Computed values

Formula & Symmetry & Functional & Remark & Result \\
\hline
barium ditelluride (BaTe$_{2}$) & Pnma & r2SCAN + spin-orbit coupling & The undoped crystal's own electrons and holes change the coefficient by 10 μV/K or more up to 10¹⁸ per cm³ at 600 K and up to 10¹⁹ at 900 K, and the second set's often at heavier doping and lower temperature too. Those values, of which some even have their sign reversed, hang on the gap, and on giving electrons and holes the same relaxation time. r2SCAN usually makes a gap too narrow. HSE06 gives these bands a gap of 0.76 eV & Seebeck coefficient S$_{c}$ of the undoped material at 300 K 807 uV/K; Seebeck coefficient S$_{c}$ of the undoped material at 600 K 528 uV/K; Seebeck coefficient S$_{c}$ of the undoped material at 900 K 384 uV/K \\
hexagonal cadmium telluride & - & r2SCAN + spin-orbit coupling & The undoped crystal's own electrons and holes change the coefficient by 10 μV/K or more up to 10¹⁸ per cm³ at 900 K, and the second set's often at heavier doping and lower temperature too. Those values hang on the gap, and on giving electrons and holes the same relaxation time. r2SCAN usually makes a gap too narrow. HSE06 gives these bands a gap of 1.32 eV & Seebeck tensor component S$_{aa}$ at 600 K without doping -616 uV/K; Seebeck tensor component S$_{aa}$ at 900 K without doping -408 uV/K; Seebeck coefficient S$_{c}$ of the undoped material at 600 K -687 uV/K; Seebeck coefficient S$_{c}$ of the undoped material at 900 K -448 uV/K \\
osmium digermanide (OsGe$_{2}$) & C2/m & HSE06 + spin-orbit coupling & - & intrinsic S(300 K) along the σ$_{max}$ axis 317 uV/K; intrinsic S(600 K) along the σ$_{max}$ axis 211 uV/K; intrinsic S(900 K) along the σ$_{max}$ axis 177 uV/K; undoped Seebeck coefficient along the second-best conducting direction at 300 K -44 uV/K; undoped Seebeck coefficient along the second-best conducting direction at 600 K -58 uV/K; undoped Seebeck coefficient along the second-best conducting direction at 900 K -72 uV/K \\
Cu$_{2}$SiO$_{3}$ & Cmc2$_{1}$ & r2SCAN + spin-orbit coupling & - & Seebeck tensor component S$_{aa}$ at 900 K without doping -872 uV/K; b-axis Seebeck coefficient α$_{b}$ (undoped, T = 900 K) -458 uV/K; Seebeck coefficient S$_{c}$ of the undoped material at 900 K -186 uV/K \\
Ge$_{4}$Se$_{3}$S & P-1 & HSE06 + spin-orbit coupling & - & intrinsic S at 900 K -422 uV/K \\
CuSnSeF & P4/nmm & r2SCAN + spin-orbit coupling & The undoped crystal's own electrons and holes change the coefficient by 10 μV/K or more up to 10¹⁸ per cm³ at 600 K and up to 10¹⁹ at 900 K, and the second set's often at heavier doping and lower temperature too. Those values, of which some even have their sign reversed, hang on the gap, and on giving electrons and holes the same relaxation time. r2SCAN usually makes a gap too narrow. HSE06 gives these bands a gap of 1.23 eV & intrinsic S at 600 K -245 uV/K; intrinsic S at 900 K -172 uV/K \\
SrIn2P2 & R-3m & r2SCAN + spin-orbit coupling & The undoped crystal's own electrons and holes change the coefficient by 10 μV/K or more up to 10¹⁸ per cm³ at 900 K, and the second set's often at heavier doping and lower temperature too. Those values hang on the gap, and on giving electrons and holes the same relaxation time. r2SCAN usually makes a gap too narrow. HSE06 gives these bands a gap of 0.95 eV & intrinsic S at 600 K -107 uV/K; intrinsic S at 900 K -26 uV/K \\
Sr$_{2}$Sb$_{2}$O$_{2}$Te$_{3}$ & C2/m & r2SCAN + spin-orbit coupling & The undoped crystal's own electrons and holes change the coefficient by 10 μV/K or more up to 10¹⁹ per cm³ at 600 K and up to 10¹⁹ at 900 K, and the second set's often at heavier doping and lower temperature too. Those values hang on the gap, and on giving electrons and holes the same relaxation time. r2SCAN usually makes a gap too narrow. HSE06 gives these bands a gap of 0.53 eV & intrinsic S at 300 K 40 uV/K \\
Zn$_{2}$TeSe & P3m1 & r2SCAN + spin-orbit coupling & The undoped crystal's own electrons and holes change the coefficient by 10 μV/K or more up to 10¹⁸ per cm³ at 900 K, and the second set's often at heavier doping and lower temperature too. Those values hang on the gap, and on giving electrons and holes the same relaxation time. r2SCAN usually makes a gap too narrow. HSE06 gives these bands a gap of 1.21 eV & Seebeck tensor component S$_{aa}$ at 600 K without doping -184 uV/K; Seebeck tensor component S$_{aa}$ at 900 K without doping -147 uV/K; Seebeck coefficient S$_{c}$ of the undoped material at 600 K -679 uV/K; Seebeck coefficient S$_{c}$ of the undoped material at 900 K -482 uV/K \\
ZnIr$_{2}$Se$_{4}$ (zinc iridium selenide) & Fd-3m & r2SCAN + spin-orbit coupling & The undoped crystal's own electrons and holes change the coefficient by 10 μV/K or more up to 10¹⁸ per cm³ at 600 K and up to 10¹⁹ at 900 K, and the second set's often at heavier doping and lower temperature too. Those values, of which some even have their sign reversed, hang on the gap, and on giving electrons and holes the same relaxation time. r2SCAN usually makes a gap too narrow. HSE06 gives these bands a gap of 1.59 eV & intrinsic S at 600 K -513 uV/K; intrinsic S at 900 K -360 uV/K \\
SrPtGe3 & I4mm & r2SCAN + spin-orbit coupling & The undoped crystal's own electrons and holes change the coefficient by 10 μV/K or more up to 10²¹ per cm³ at 300 K, up to 10²¹ at 600 K and up to 10²¹ at 900 K, and the second set's often at heavier doping and lower temperature too. Those values, of which some even have their sign reversed, hang on the overlap, and on giving electrons and holes the same relaxation time. HSE06 gives these bands no gap & intrinsic S at 300 K -3 uV/K; intrinsic S at 600 K -7 uV/K; intrinsic S at 900 K -10 uV/K \\
BaCuSeF & P4/nmm & r2SCAN + spin-orbit coupling & - & Seebeck tensor component S$_{aa}$ at 900 K without doping -446 uV/K; Seebeck coefficient S$_{c}$ of the undoped material at 900 K -1054 uV/K \\
SmAgPb & P63mc & HSE & - & intrinsic S at 300 K -14 uV/K; intrinsic S at 600 K -24 uV/K; intrinsic S at 900 K -28 uV/K \\
BaAl$_{2}$Ge$_{2}$ (barium aluminum germanide) & Pnma & HSE06 + spin-orbit coupling & - & Seebeck tensor component S$_{aa}$ at 300 K without doping -18 uV/K; Seebeck tensor component S$_{aa}$ at 600 K without doping 8 uV/K; Seebeck tensor component S$_{aa}$ at 900 K without doping 42 uV/K; b-axis Seebeck coefficient α$_{b}$ (undoped, T = 300 K) -11 uV/K; b-axis Seebeck coefficient α$_{b}$ (undoped, T = 600 K) -55 uV/K; b-axis Seebeck coefficient α$_{b}$ (undoped, T = 900 K) -80 uV/K \\
BiPd$_{2}$O$_{4}$ (bismuth palladium oxide) & P-1 & HSE06 + spin-orbit coupling & - & intrinsic S(300 K) along the σ$_{max}$ axis 769 uV/K; intrinsic S(600 K) along the σ$_{max}$ axis 471 uV/K; intrinsic S(900 K) along the σ$_{max}$ axis 355 uV/K; undoped Seebeck coefficient along the second-best conducting direction at 300 K -875 uV/K; undoped Seebeck coefficient along the second-best conducting direction at 600 K -525 uV/K; undoped Seebeck coefficient along the second-best conducting direction at 900 K -397 uV/K \\
BaTl$_{2}$ intermetallic & P6$_{3}$/mmc & HSE06 + spin-orbit coupling & - & intrinsic S at 300 K -12 uV/K; intrinsic S at 600 K -28 uV/K; intrinsic S at 900 K -37 uV/K \\
W$_{2}$MoSe$_{4}$S$_{2}$ & P3m1 & HSE06 + spin-orbit coupling & - & intrinsic S at 600 K -201 uV/K; intrinsic S at 900 K -164 uV/K \\
grumiplucite (Bi2HgS4) & C2/m & HSE06 + spin-orbit coupling & - & intrinsic S at 900 K -417 uV/K \\
Cu$_{2}$ZnIn$_{2}$S$_{5}$ (copper zinc indium sulfide) & Cm & HSE06 + spin-orbit coupling & - & intrinsic S(600 K) along the σ$_{max}$ axis -192 uV/K; intrinsic S(900 K) along the σ$_{max}$ axis -152 uV/K; undoped Seebeck coefficient along the second-best conducting direction at 600 K -773 uV/K; undoped Seebeck coefficient along the second-best conducting direction at 900 K -528 uV/K; thermopower S at 600 K (undoped, direction of third-highest electrical conductivity) -1039 uV/K; thermopower S at 900 K (undoped, direction of third-highest electrical conductivity) -700 uV/K \\
Ba$_{3}$SiO & Imma & r2SCAN + spin-orbit coupling & The undoped crystal's own electrons and holes change the coefficient by 10 μV/K or more up to 10¹⁸ per cm³ at 300 K, up to 10¹⁹ at 600 K and up to 10²⁰ at 900 K, and the second set's often at heavier doping and lower temperature too. Those values hang on the gap, and on giving electrons and holes the same relaxation time. r2SCAN usually makes a gap too narrow. HSE06 gives these bands a gap of 0.34 eV & Seebeck coefficient S$_{c}$ of the undoped material at 300 K 279 uV/K; Seebeck coefficient S$_{c}$ of the undoped material at 600 K 116 uV/K; Seebeck coefficient S$_{c}$ of the undoped material at 900 K 60 uV/K \\
Ba$_{4}$SrTe$_{5}$ (barium strontium telluride) & R-3m & r2SCAN + spin-orbit coupling & - & intrinsic S at 900 K -346 uV/K \\
ThGeSe & I4/mmm & r2SCAN + spin-orbit coupling & The undoped crystal's own electrons and holes change the coefficient by 10 μV/K or more up to 10²¹ per cm³ at 300 K, up to 10²¹ at 600 K and up to 10²¹ at 900 K, and the second set's often at heavier doping and lower temperature too. Those values hang on the overlap, and on giving electrons and holes the same relaxation time. r2SCAN can close a real gap & Seebeck tensor component S$_{aa}$ at 300 K without doping 47 uV/K; Seebeck tensor component S$_{aa}$ at 600 K without doping 57 uV/K; Seebeck tensor component S$_{aa}$ at 900 K without doping 44 uV/K; Seebeck coefficient S$_{c}$ of the undoped material at 300 K 4 uV/K; Seebeck coefficient S$_{c}$ of the undoped material at 600 K 4 uV/K \\
Cs$_{2}$Pt$_{3}$Se$_{4}$ (cesium platinum selenide) & Fmmm & r2SCAN + spin-orbit coupling & - & intrinsic S at 900 K -286 uV/K \\
Janus SnSeS & - & r2SCAN + spin-orbit coupling & The undoped crystal's own electrons and holes change the coefficient by 10 μV/K or more up to 10¹⁸ per cm³ at 900 K, and the second set's often at heavier doping and lower temperature too. Those values hang on the gap, and on giving electrons and holes the same relaxation time. r2SCAN usually makes a gap too narrow. HSE06 gives these bands a gap of 1.48 eV & intrinsic S at 600 K -571 uV/K; intrinsic S at 900 K -423 uV/K \\
hexagonal-diamond Ge & P63/mmc & r2SCAN + spin-orbit coupling & The undoped crystal's own electrons and holes change the coefficient by 10 μV/K or more up to 10¹⁹ per cm³ at 300 K, up to 10¹⁹ at 600 K and up to 10²⁰ at 900 K, and the second set's often at heavier doping and lower temperature too. Those values, of which some even have their sign reversed, hang on the gap, and on giving electrons and holes the same relaxation time. r2SCAN can close a real gap. HSE06 gives these bands a gap of 0.29 eV & intrinsic S at 300 K -78 uV/K; intrinsic S at 600 K -110 uV/K; intrinsic S at 900 K -141 uV/K \\
BiRuSe & P21/c & r2SCAN + spin-orbit coupling & The undoped crystal's own electrons and holes change the coefficient by 10 μV/K or more up to 10¹⁹ per cm³ at 600 K and up to 10²⁰ at 900 K, and the second set's often at heavier doping and lower temperature too. Those values, of which some even have their sign reversed, hang on the gap, and on giving electrons and holes the same relaxation time. r2SCAN usually makes a gap too narrow. HSE06 gives these bands a gap of 0.80 eV & thermopower S at 300 K (undoped, direction of third-highest electrical conductivity) 402 uV/K; thermopower S at 600 K (undoped, direction of third-highest electrical conductivity) 144 uV/K; thermopower S at 900 K (undoped, direction of third-highest electrical conductivity) 16 uV/K \\
dicesium trisulfide (Cs$_{2}$S$_{3}$) & Cmc2$_{1}$ & r2SCAN + spin-orbit coupling & The undoped crystal's own electrons and holes change the coefficient by 10 μV/K or more up to 10¹⁸ per cm³ at 900 K, and the second set's often at heavier doping and lower temperature too. Those values hang on the gap, and on giving electrons and holes the same relaxation time. r2SCAN usually makes a gap too narrow. HSE06 gives these bands a gap of 2.41 eV; The holes are so heavy that they may hop rather than move in bands, which the calculation assumes & Seebeck tensor component S$_{aa}$ at 900 K without doping -961 uV/K; b-axis Seebeck coefficient α$_{b}$ (undoped, T = 900 K) -782 uV/K; Seebeck coefficient S$_{c}$ of the undoped material at 900 K -854 uV/K \\
HgCdO$_{2}$ (mercury cadmium oxide) & C2/m & r2SCAN + spin-orbit coupling & The undoped crystal's own electrons and holes change the coefficient by 10 μV/K or more up to 10¹⁸ per cm³ at 900 K, and the second set's often at heavier doping and lower temperature too. Those values hang on the gap, and on giving electrons and holes the same relaxation time. r2SCAN usually makes a gap too narrow. HSE06 gives these bands a gap of 1.97 eV & intrinsic S at 600 K -414 uV/K; intrinsic S at 900 K -261 uV/K \\
SbSe & Imm2 & HSE06 + spin-orbit coupling & - & Seebeck coefficient S$_{c}$ of the undoped material at 300 K 89 uV/K; Seebeck coefficient S$_{c}$ of the undoped material at 600 K 47 uV/K; Seebeck coefficient S$_{c}$ of the undoped material at 900 K 20 uV/K \\
CaCu$_{4}$P$_{2}$ (calcium copper phosphide) & P4$_{2}$/mnm & r2SCAN + spin-orbit coupling & The undoped crystal's own electrons and holes change the coefficient by 10 μV/K or more up to 10²¹ per cm³ at 300 K, up to 10²¹ at 600 K and up to 10²¹ at 900 K, and the second set's often at heavier doping and lower temperature too. Those values, of which some even have their sign reversed, hang on the overlap, and on giving electrons and holes the same relaxation time. r2SCAN can close a real gap & intrinsic S at 300 K -5 uV/K; intrinsic S at 600 K -9 uV/K; intrinsic S at 900 K -16 uV/K \\
BiInWO$_{6}$ (bismuth indium tungsten oxide) & P-31c & r2SCAN + spin-orbit coupling & - & intrinsic S at 900 K 71 uV/K \\
CaZrN$_{2}$ (calcium zirconium nitride) & R-3m & HSE06 + spin-orbit coupling & - & Seebeck tensor component S$_{aa}$ at 900 K without doping -207 uV/K; Seebeck coefficient S$_{c}$ of the undoped material at 900 K -496 uV/K \\